DFT (r2SCAN) run on crystalline ZrAlN2 on amorphous Al2O3 (remark: a learned potential made the glass) finished: Φ_m,vac (separated metal slab) = 2.861 eV, work of separation W_sep without relaxation = 2.367 J/m2
DFT (r2SCAN) run on Zn3Al gate electrode on a-HfO2 (remark: a learned potential made the glass) finished: Φ_m,vac (separated metal slab) = 4.196 eV, work of separation W_sep without relaxation = 1.312 J/m2
DFT (r2SCAN) run on largely disordered Zr3Rh gate electrode on a-HfSiO4 (remark: a learned potential made the glass) finished: Φ_m,vac (separated metal slab) = 3.318 eV, work of separation W_sep without relaxation = 3.206 J/m2